First-principles data

We ran r2SCAN meta-GGA on orthorhombic Rh1 Sn2 in Cmce and found that its rms displacement at 298 K (Rh, a) is 0.072 Å, its rms displacement at 298 K (Rh, b) is 0.079 Å, its rms displacement at 298 K (Rh, c) is 0.079 Å, its rms displacement at 298 K (Sn, a) is 0.082 Å, its rms displacement at 298 K (Sn, b) is 0.078 Å and its rms displacement at 298 K (Sn, c) is 0.078 Å.

When a (10-12) slab of hexagonal Al5 Ca1 in P6/mmm is calculated with r2SCAN+rVV10, the surface energy is 1.0 J/m².

When triclinic C<sub>8</sub>H<sub>11</sub>NO<sub>2</sub>S in P-1 is calculated with r2SCAN with spin–orbit coupling, the valence spin splitting is 0.00 meV, the valence spin splitting coefficient α is 0.00 eV Å, the conduction spin splitting is 0.00 meV and the conduction spin splitting coefficient α is 0.00 eV Å.

When monoclinic Cr1 Na3 Pu2 Te6 in C2/m is calculated with r2SCAN+rVV10, the electrons per atom (filled shells, Cr 3d) is 4.7, the band centre from the valence band top (filled shells, Cr 3d) is -2.55 eV, the electrons per atom (filled shells, Pu 6d) is 2.1, the electrons per atom (filled shells, Pu 5f) is 5.4, the band centre from the valence band top (filled shells, Pu 5f) is -1.15 eV and the electrons per atom (filled shells, Te 5s) is 1.7.

When a NbO contact to ZnO(0001) is calculated with r2SCAN meta-GGA, the interface energy is -3.98 J/m².

When a (31-1) slab of monoclinic Ba<sub>2</sub>BiSbO<sub>6</sub> (outermost layer O, subsurface O and O, from the bulk band edges) is calculated with HSE06 hybrid DFT, the surface electron affinity is 2.7 eV.

We ran r2SCAN with spin–orbit coupling on orthorhombic Cd1 Na1 Sb1 in Pnma (remark: The undoped crystal's own electrons and holes change the coefficient by 10 μV/K or more up to 10¹⁸ per cm³ at 300 K, up to 10¹⁹ at 600 K and up to 10²⁰ at 900 K, and the second set's often at heavier doping and lower temperature too. Those values, of which some even have their sign reversed, hang on the gap, and on giving electrons and holes the same relaxation time. r2SCAN usually makes a gap too narrow. HSE06 gives these bands a gap of 0.43 eV) and found that its undoped conductivity over relaxation time (c, 300 K) is 0.017 ×10¹⁸ per Ω m s, its undoped conductivity over relaxation time (c, 600 K) is 0.53 ×10¹⁸ per Ω m s and its undoped conductivity over relaxation time (c, 900 K) is 2.1 ×10¹⁸ per Ω m s.

We ran r2SCAN meta-GGA on monoclinic Ag3 Al1 Sr3 in C2/m and found that its elastic constant (C11) is 46.2 GPa, its elastic constant (C12) is 29.5 GPa, its elastic constant (C13) is 27.8 GPa, its elastic constant (C22) is 53.0 GPa, its elastic constant (C23) is 19.5 GPa and its elastic constant (C33) is 52.3 GPa.

We ran r2SCAN+rVV10 on LiBr(100) [Fm-3m]/BeO(10-10) [P6<sub>3</sub>mc] and found that its work of separation is 0.354 J/m², its shortest distance across is 1.99 Å and its interface dipole is 0.496 eV.

We ran r2SCAN+rVV10 on trigonal Br6 K1 Sm1 Sr1 in P-31c and found that its volume is 38 Å³ per atom.

When a (010) film of Ag2PdF4 (about 9 Å thick (on the ordered crystal's own axes)) is calculated with HSE06 hybrid DFT, the electron affinity is 4.0 eV.

When orthorhombic Mn1 V15 in Cmmm is calculated with r2SCAN with spin–orbit coupling, the spin magnetisation is 0.05 T.